Computed values

According to r2SCAN-L, MnGeF4 in R-3m, #166 (remark: another spin order may be lower) has a net magnetic moment of 5.00 μB/formula unit.